DFT (PBEsol) run on NiSb2 in Pa-3, neutral Sb vacancy, supercell size: 24 atoms finished: density of states within about 0.4 eV of the Fermi energy = 0.463 states/eV per atom
revTPSS run on ZrNi2Si2 in I4/mmm finished: density of states within about 0.4 eV of the Fermi energy = 0.596 states/eV per atom